| Compound | Symmetry | System | Method | Remark | Result |
|---|---|---|---|---|---|
| MnInAl | P42/mmc | - | PBEsol+DMFT | not the ground state | largest lasting moment of a d shell in the paramagnet 1.789 μB; largest instantaneous moment of a d shell 2.545 μB; mass enhancement of the quasiparticles 4.055 |
| trigonal NaTlTeBr6 | P-31c, no. 163 | - | r2SCAN+rVV10 | - | energy above hull 44 meV/atom; cohesive energy 2.47 eV/atom; density 4.41 g/cm³; formation energy with spin-orbit coupling -0.787 eV/atom |
| hexagonal MgHf3N4 | P63/mmc, no. 194 | - | r2SCAN meta-GGA | - | shear modulus 167 GPa; Young's modulus 403 GPa |
| MoBr3 | P63/mcm | - | r2SCAN+U+rVV10 | - | electron density of states mass 6.2 m_e; effective density of conduction states at 300 K 3.9e+20 per cm³; distance to the next conduction band of its spin 0.00 eV; hole mass 3.6 m_e; hole density of states mass 4.9 m_e; effective density of valence states at 300 K 2.8e+20 per cm³ |
| quadruple perovskite HoCu3Mn4O12 | - | - | r2SCAN+U | - | absorption of a small sphere in water (400 to 700 nm) 7.6 μm²/μm³; absorption of a small sphere in water (700 to 1350 nm) 3.4 μm²/μm³ |
| tetragonal TaPd5Al2 | I4/mmm, no. 139 | - | r2SCAN meta-GGA | - | interband ε2 (0.5 eV) 20; interband ε2 (0.75 eV) 26; interband ε2 (1 eV) 25; interband ε2 (1.25 eV) 23; interband ε2 (1.5 eV) 21; interband ε2 (2 eV) 34 |
| tetragonal Hf2In | I4/mmm, no. 139 | - | r2SCAN meta-GGA | - | interband ε2 (3 eV) 18; interband ε2 (5 eV) 13 |
| triclinic Sr6Nb2O11 | P1, no. 1 | - | r2SCAN meta-GGA | - | electron density of states mass 1.6 m_e; effective density of conduction states at 300 K 5.2e+19 per cm³; distance to the next conduction band 0.01 eV; hole mass 8.3 m_e; hole density of states mass 9.8 m_e; effective density of valence states at 300 K 7.7e+20 per cm³ |
| CePuVN4 | P-1 | - | r2SCAN meta-GGA | - | calculated band gap with spin-orbit coupling 0.00 eV |
| zinc-blende Si0.5Ge0.5 | - | B-vacancy pair (B_Ge–V_Si), an ordered alloy | HSE06 hybrid DFT | another spin is within 0.1 eV | net spin moment (charge -1) 2 μB |
| Cmcm TlI(010) on Fd-3m Si(111), fit 2 | - | - | r2SCAN+rVV10 | - | shortest distance across 2.61 Å |
| LiSi2N3 | Cmc21 | - | r2SCAN meta-GGA | - | refractive indices for light polarised (along a) 2.019; refractive indices for light polarised (along b) 1.977; refractive indices for light polarised (along c) 2.019 |
| ZnTa2O6 | P321 | - | r2SCAN meta-GGA | - | largest shear thickness coupling k2 0.5 %; largest clamped film e31f 0.84 C/m²; largest harvesting figure 3.1 GPa |
| monoclinic Y4GeSeS2 | P2/m, no. 10 | - | r2SCAN meta-GGA | - | elastic constant (C46) 21.5 GPa |
| orthorhombic Ca2La2Zn | Cmcm, no. 63 | - | GGA-PBEsol | - | volume 31.9 Å³/atom |
| tetragonal sodium tetrafluorobromate (NaBrF4) | I4/mcm, no. 140 | - | r2SCAN meta-GGA | - | distance to the next valence band 0.00 eV |